First-principles data

compound & symmetry & theory & result \\
\hline
tetragonal V$_{4}$FeZn & P4/mmm, tetragonal & PBEsol & unit cell volume 75.27 Å³; number of atoms in the cell 6 \\
monoclinic SrAcFe$_{3}$O$_{7}$ & P2$_{1}$, monoclinic & r²SCAN+U & unit cell volume 364.3 Å³; number of atoms in the cell 24 \\
AlB2-type ZrB$_{2}$ & - & r²SCAN-L & unit cell volume 30.84 Å³; number of formula units Z 1 \\
monoclinic BiSb$_{3}$Se$_{6}$ & Pm, monoclinic & LDA & unit cell volume (Z = 1) 259.6 Å³ \\
monoclinic KSn & C2/c, monoclinic & r2SCAN & unit cell volume (32 atoms) 1274 Å³; volume per atom 39.82 Å³ \\
orthorhombic FeNiB$_{2}$ & Pmc2$_{1}$, orthorhombic & r2SCAN & unit cell volume (Z = 4) 127.4 Å³ \\
tetragonal VMo$_{2}$P & P4$_{2}$/mmc, tetragonal & r2SCAN & unit cell volume (8 atoms) 108.9 Å³ \\
monoclinic CsRbAu$_{2}$SSe & Pm, monoclinic & r2SCAN & unit cell volume 224.5 Å³; number of formula units Z 1 \\